Simulation summary

TiPtRhZn [I$\bar{4}$m2] by r2SCAN -> volume of the unit cell 114.2 Å³, number of atoms in the cell 8
Pd$_{2}$AuZn [P4/mmm] by PBEsol -> volume of the unit cell 59.55 Å³, number of atoms in the cell 4
VAlO3 [R-3] by PET-OMat-S (machine-learned potential) -> volume of the unit cell (hexagonal axes, Z = 6) 292.4 Å³
Ba$_{5}$Te$_{3}$SSe [Cm] by SevenNet-0 (machine-learned potential) -> volume of the unit cell 797.5 Å³, number of formula units Z 2
MgTi$_{2}$Au$_{3}$ [P4/mmm] by r2SCAN -> volume of the unit cell 102.8 Å³, number of atoms in the cell 6
Rb$_{2}$LiCeI$_{6}$ [Fm$\bar{3}$m] by r²SCAN+U -> volume of the unit cell 1788 Å³, number of formula units Z 4
vanadium (V) [Fd$\bar{3}$m] by r2SCAN -> volume of the unit cell 330.2 Å³, number of atoms in the cell 24
Ca2CdZnS4 [P4/mmm] by LDA -> volume of the unit cell (8 atoms) 159.2 Å³
delta-AuSn by HSE06 -> volume of the unit cell 92.04 Å³, number of formula units Z 2, volume per atom 23.01 Å³
Cs$_{2}$AgAuI$_{3}$Cl$_{3}$ [Fmm2] by PBE -> volume of the unit cell 1580 Å³, number of atoms in the cell 40
Pd$_{2}$PtZn$_{2}$O$_{8}$ [C2/m] by MACE-MPA-0 (machine-learned potential) -> volume of the unit cell 309.8 Å³, number of formula units Z 2, volume per atom 11.92 Å³
Li$_{2}$ClBr [Pmc2$_{1}$] by PBEsol -> volume of the unit cell 177.8 Å³, number of formula units Z 2
NaPtH$_{2}$ [R$\bar{3}$m] by r2SCAN -> volume of the unit cell (hexagonal axes, Z = 3) 128.0 Å³
Mg5SeS2Te2 [Imm2] by PBEsol+D3(BJ) -> volume of the unit cell (20 atoms) 537.5 Å³
nickel metasilicate (NiSiO$_{3}$) [C2/c] by PBEsol -> volume of the unit cell 423.2 Å³, number of formula units Z 8
In$_{4}$Bi$_{3}$Se [I$\bar{4}$2m] by r²SCAN+SOC -> volume of the unit cell (Z = 2) 604.9 Å³
LiYS$_{2}$ [I4$_{1}$/amd] by mBEEF -> volume of the unit cell 329.6 Å³, number of formula units Z 4
GaAlCo₆Si₄ [P6/mmm] by HSE06 (remark: doubtful) -> volume of the unit cell (12 atoms) 152.6 Å³
La3TiO4Cl5 [Pnma] by r2SCAN -> volume of the unit cell (Z = 4) 1011 Å³
Cu$_{2}$In$_{2}$Se$_{3}$S [C2] by r²SCANh -> volume of the unit cell (16 atoms) 377.8 Å³
Rb$_{2}$CuCoF$_{6}$ [Cmmm] by r²SCAN+U -> volume of the unit cell 280.0 Å³, number of atoms in the cell 20
Cu$_{2}$GeSeS$_{2}$ [Cc] by PBEsol -> volume of the unit cell 454.3 Å³, number of atoms in the cell 24
Cu$_{5}$Nb$_{24}$S$_{40}$ [Cm] by r2SCAN -> volume of the unit cell 2521 Å³, number of formula units Z 2, volume per atom 18.27 Å³
Mg$_{3}$O$_{2}$(OH)$_{2}$ [P$\bar{3}$m1] by r²SCAN+rVV10 -> volume of the unit cell (18 atoms) 152.3 Å³